First-principles data

| formula | space group | functional | result |
|---|---|---|---|
| rhombohedral Y6RuO12 | R-3, rhombohedral | MACE-MPA-0 (machine-learned potential) | unit-cell volume (hexagonal axes, Z = 3) 787.7 Å³ |
| YFeAl4 | P21/m | r²SCAN | unit-cell volume 208.9 Å³; number of formula units Z 2 |
| tetragonal dilanthanum trisulfide (La2S3) | P-4m2, tetragonal | r2SCAN+rVV10 | unit-cell volume 130.1 Å³; number of formula units Z 1 |
| calcite-type iron(II) carbonate | - | r2SCAN+rVV10 | unit-cell volume (hexagonal axes, 30 atoms) 285.9 Å³; volume per atom 9.530 Å³ |
| chalcopyrite zinc tin nitride | - | r2SCAN+rVV10 | unit-cell volume 213.8 Å³; number of atoms in the cell 16 |
| ZrZnGa2 | P4/mmm | r2SCAN-L | unit-cell volume (4 atoms) 66.43 Å³; volume per atom 16.61 Å³ |
| Be4Hg2Zn2Te5Se3 | Cm | r²SCAN | unit-cell volume 798.4 Å³; number of formula units Z 2 |
| LaHgGa | P63/mmc | HISS | unit-cell volume 152.9 Å³; number of formula units Z 2 |
| orthorhombic C3Ge3Si2 | Pmm2, orthorhombic | PET-OMat-S (machine-learned potential) | unit-cell volume (8 atoms) 114.1 Å³ |
| monoclinic Mo2ZrTiSi4 | Pm, monoclinic | PET-OMAD-S (machine-learned potential) | unit-cell volume (8 atoms) 117.8 Å³ |
| Ba3Ga3PaGe2O14 | P321 | r²SCAN | unit-cell volume 355.6 Å³; number of formula units Z 1; volume per atom 15.46 Å³ |
| Sc4Si2N | Immm | r²SCAN | unit-cell volume 241.8 Å³; number of formula units Z 2; volume per atom 17.27 Å³ |